BiP$_{3}$S$_{2}$Te$_{4}$ in R3m; r²SCAN+D3(BJ)-ATM; conventional cell volume (hexagonal axes, 30 atoms) 748.8 Å³
In$_{3}$B$_{5}$As$_{8}$ in Pm; PBEsol; conventional cell volume 280.3 Å³; number of atoms in the cell 16
In$_{2}$(CN$_{2}$)$_{3}$ in P6$_{3}$/mcm; r²SCAN+rVV10; conventional cell volume 299.2 Å³; number of atoms in the cell 22
ordered Ga$_{0.5}$In$_{0.5}$As$_{0.5}$Sb$_{0.5}$ in Pmm2; PBE+D3; conventional cell volume 116.6 Å³; number of atoms in the cell 4
NaYbSe$_{2}$ (sodium ytterbium selenide) in P6$_{3}$/mmc; PET-OMat-S (machine-learned potential); conventional cell volume (Z = 2) 205.4 Å³; volume per atom 25.67 Å³
Ca2AgCuAs2 in P-6m2; r²SCAN0; conventional cell volume (Z = 1) 127.1 Å³
CsK3Ac4Cl16 in R-3m; PBEsol; conventional cell volume (hexagonal axes) 2235 Å³; number of formula units Z 3
NaSc2BiO6 in R3; r²SCAN+D3(BJ)-ATM; conventional cell volume (hexagonal axes) 379.0 Å³; number of formula units Z 3
Sc$_{2}$TiRu$_{3}$Si$_{3}$ (scandium titanium ruthenium silicide) in Amm2; LAK; conventional cell volume (18 atoms) 275.5 Å³
RbNaHI in P4mm; PBE; conventional cell volume 139.9 Å³; number of formula units Z 1; volume per atom 34.97 Å³
V2RuB2 in Pmmn; PBEsol; conventional cell volume (Z = 2) 98.10 Å³; volume per atom 9.810 Å³
ordered MgSn$_{0.5}$Si$_{0.5}$P$_{2}$ in I-4; r2SCAN; conventional cell volume (16 atoms) 366.4 Å³
HfPt$_{3}$B (hafnium platinum boride) in Pm-3m; mBEEF; conventional cell volume 73.76 Å³; number of atoms in the cell 5
Hf-Fe-Pt-Al compound HfFePtAl in F-43m; r2SCAN; conventional cell volume 242.7 Å³; number of atoms in the cell 16
MgY$_{3}$N (magnesium yttrium nitride) in Pmmm; r2SCAN; conventional cell volume (Z = 1) 118.6 Å³
Cu2ZnSnSe2S2 in Pmn21; PET-MAD-S 1.6+D3(BJ) (machine-learned potential); conventional cell volume (Z = 2) 337.5 Å³